Computed values

SevenNet-0 (machine-learned potential) run on MgSrO2 (P3121, No. 152) finished: volume of the conventional unit cell = 190.0 Å³, number of atoms in the cell = 12
PET-OMat-S (machine-learned potential) run on GaAuLaCa (P4/nmm, No. 129) finished: cell volume = 208.0 Å³, number of formula units Z = 2
PBE+D3(BJ) run on Sn2Rb2O3 (R-3m, No. 166) finished: conventional cell volume (hexagonal axes) = 488.1 Å³, number of atoms in the cell = 21
PBE run on AlGa5P6 (Pm, No. 6) finished: unit cell volume (Z = 1) = 250.2 Å³
PBEsol run on SnTa2O6 (C2/m, No. 12) finished: unit cell volume (Z = 2) = 258.6 Å³
r2SCAN run on In2Pt3Pd3 (Pmmm, No. 47) finished: cell volume V (Z = 1) = 128.6 Å³
r2SCAN+rVV10 run on Pt4AgTe8 (F-43m, No. 216) finished: unit cell volume = 1435 Å³, number of formula units Z = 4
r2SCAN run on ZnSr2O3 (Imm2, No. 44) finished: unit-cell volume (Z = 2) = 179.6 Å³
MACE-MPA-0+D3(BJ) (machine-learned potential) run on Pb2ZrTiO6 (P4mm) finished: unit cell volume = 139.8 Å³, number of atoms in the cell = 10
MACE-MPA-0 (machine-learned potential) run on Zr (Fm-3m) finished: unit cell volume (4 atoms) = 93.29 Å³
PBEsol run on InGaN2 (C2/m, No. 12) finished: conventional cell volume = 177.0 Å³, number of atoms in the cell = 16
r2SCAN+rVV10 run on Sn3S4 (C2/m, No. 12) finished: unit-cell volume (14 atoms) = 338.5 Å³